Simulation summary

crystal & symmetry & functional & result \\
\hline
Co$_3$Mn$_{10}$N$_{13}$ & #160 & r²SCAN, harmonic & max. phonon freq. (r2SCAN) 653 cm⁻¹; ω$_{min}$ at cell-doubling q-points (r2SCAN, negative if imaginary) 17 cm⁻¹; upper edge divided by lower edge of the lowest-frequency gap in the r2SCAN phonon spectrum (set to 1 without a gap) 1; harmonic vibrational heat capacity per unit volume at 298 K calculated with r2SCAN 3.55 MJ/(m³·K) \\
Sc$_2$PtGe & #11 & r²SCAN, harmonic & max. phonon freq. (r2SCAN) 279 cm⁻¹; ω$_{min}$ at cell-doubling q-points (r2SCAN, negative if imaginary) 17 cm⁻¹; upper edge divided by lower edge of the lowest-frequency gap in the r2SCAN phonon spectrum (set to 1 without a gap) 1; one-dimensional root-mean-square displacement of germanium at 0 K from r2SCAN 0.0427 Å; Ge phonon band center from r2SCAN 154 cm⁻¹; germanium mean force constant ⟨F⟩ calculated with r2SCAN 113 N/m \\